First-principles data

Calculations on Ce2N2Se (P-3m1) with r2SCAN yield an in-plane (ab) electron effective mass of 5.7 m_e and an electron effective mass along the c axis of 3.9 m_e. Calculations on neutral Sc on the Ir site (ScIr) in ScTiIrCo (F-43m) (supercell size: 32 atoms) with PBEsol yield an average outward relaxation of the first-neighbor shell around the defect of 0.078 Å and a maximum atomic displacement in the host lattice of 0.102 Å. With r2SCAN, we obtain for Ti2Bi (I4/mmm) a magnetic moment per atom of 0.3 Bohr magnetons per atom. Calculations on AgAu5Cu (Imm2) with AM05 yield a density of states within about 0.2 eV of the Fermi energy of 0.261 states/eV per atom.